DFT results

## SrGaAlSe4 in P4/nbm, electrons
HSE06 + spin-orbit coupling results
highest power factor normalised by the relaxation time at room temperature with a Seebeck coefficient of magnitude no less than 100 microvolts per K: 2.6 ×10¹⁰ W/(m K² s)
highest power factor normalised by the relaxation time at 600 K with a Seebeck coefficient of magnitude no less than 100 microvolts per K: 8.9 ×10¹⁰ W/(m K² s)
highest power factor normalised by the relaxation time at 900 K with a Seebeck coefficient of magnitude no less than 100 microvolts per K: 24 ×10¹⁰ W/(m K² s)

## InSc3S6 in R3, holes
r2SCAN + spin-orbit coupling results
maximum power factor per unit relaxation time (PF/τ) at room temperature: 10 ×10¹⁰ W/(m K² s)
maximum power factor per unit relaxation time (PF/τ) at 600 K: 28 ×10¹⁰ W/(m K² s)
maximum power factor per unit relaxation time (PF/τ) at 900 K: 40 ×10¹⁰ W/(m K² s)